Simulation summary

Crystal	Symmetry	Theory	Energy relative to the P3121 phase [meV per atom]
zirconium dioxide	C2/m	rigid-ion Morse (force field)	-650.2